Computed values

formula & space group & method & lowest optical-branch frequency at the BZ center (negative for an imaginary mode) [cm-1] & mean coefficient of linear thermal expansion at T = 300 K [ppm/K] & overall Grueneisen parameter (T = 300 K) & Cp (300 K) [J/(mol K)] & S(298.15 K) [J/(mol K)] \\
\hline
AlKCs2H6 & Fm-3m & r²SCAN & 68.05 & 24.61 & 1.275 & 147.2 & 199.0 \\